DFT results

We ran PBE on Ba$_2$LaIrO$_6$ in #148 and found that its total spin moment is 1.99 μB/formula unit.
We ran PBE on MnFe$_2$Co$_3$ in #123 (remark: doubtful) and found that its total spin moment is 8.08 μB/formula unit.
When lacunar spinel AlV$_4$S$_8$ in #216 is calculated with revPBE, the total spin moment is 5.00 μB/formula unit.
We ran r2SCAN+rVV10 on MgBe$_3$S$_4$ in #31 and found that its total spin moment is 0.00 μB/formula unit.
When ScNb2O6 in P21/c is calculated with r2SCAN0, the total spin moment is 1.00 μB/formula unit.
When Fe$_2$P$_2$O$_7$ in #14 is calculated with r2SCAN+U, the total spin moment is 0.00 μB/formula unit.
We ran r2SCAN+rVV10 on NaUO$_3$(OH) in #160 and found that its total spin moment is 0.00 μB/formula unit.
We ran r²SCAN on Co$_2$NbSi in #225 and found that its total spin moment is 2.94 μB/formula unit.
When orthorhombic BaNiO₂ in Cmcm is calculated with r2SCAN+U+rVV10, the total spin moment is 0.00 μB/formula unit.
We ran r²SCAN on VMn$_2$Co$_5$ in #139 and found that its total spin moment is 15.18 μB/formula unit.
We ran r²SCAN on Fe2AlO4 spinel in Fd-3m and found that its total spin moment is 9.00 μB/formula unit.
We ran PBEsol on FeCoB$_2$ in #26 (remark: other calculations of this phase find no net moment) and found that its total spin moment is 1.02 μB/formula unit.